DFT results

Compound & Symmetry & Method & Remark & Result \\
\hline
In$_{3}$Ga$_{3}$SbAs$_{5}$ & Cm, No. 8 & r²SCAN & - & unit-cell volume (24 atoms) 637.6 Å³ \\
NiSn & P63/mmc & r²SCAN & - & unit cell volume (4 atoms) 68.00 Å³; volume per atom 17.00 Å³ \\
SrSnO$_{3}$ & Imma, No. 74 & r²SCAN & doubtful & conventional cell volume 265.7 Å³; number of atoms in the cell 20; volume per atom 13.28 Å³ \\
wurtzite CdS & - & LDA+U & - & unit-cell volume 96.40 Å³; number of atoms in the cell 4 \\